vasilite (Pd16S7) | r2SCAN meta-GGA | unit-cell volume (Z = 2): 725.9 Å³ | volume per atom: 15.78 Å³
SnPb4Te5 (C2/m, No. 12) | GFN1-xTB (tight binding) | cell volume (Z = 2): 580.4 Å³
TiSi2N4 (R-3m) | r2SCAN meta-GGA | cell volume (hexagonal axes): 219.7 Å³ | number of atoms in the cell: 21
YRh3Sn2 (P6/mmm) | r2SCAN meta-GGA | conventional cell volume (Z = 1): 116.0 Å³
SnGe2Si5 (P3m1, No. 156) | DFT-LDA | cell volume: 171.9 Å³ | number of formula units Z: 1
VAl5Lu3O14 (P321, No. 150) | PBE+U | volume of the unit cell: 258.1 Å³ | number of formula units Z: 1
Cu2PtCo3 (Amm2, No. 38) | DFT (PBEsol) | conventional cell volume: 139.6 Å³ | number of atoms in the cell: 12
ZnCdMg2Te4 (Pmm2, No. 25) | PBEsol+U | unit cell volume: 255.8 Å³ | number of formula units Z: 1 | volume per atom: 31.97 Å³
Al2WO6 (P321) | r2SCAN+U | unit-cell volume (27 atoms): 257.9 Å³
KCsF2 (P4/mmm, No. 123) | DFT (PBE) | unit cell volume: 99.57 Å³ | number of formula units Z: 1
Cu2CaO4 (Pmna, No. 53) | PET-OMAD-S (machine-learned potential) | unit cell volume: 170.0 Å³ | number of formula units Z: 2
tellurium tetrachloride (TeCl4) (C2/c, No. 15) | PBE0 (remark: it relaxed far from the starting structure) | unit cell volume: 3154 Å³ | number of atoms in the cell: 80 | volume per atom: 39.42 Å³